r²SCAN+rVV10 gives TbLuBr$_{3}$ (#55) a volume of the unit cell (20 atoms) of 669.0 Å³.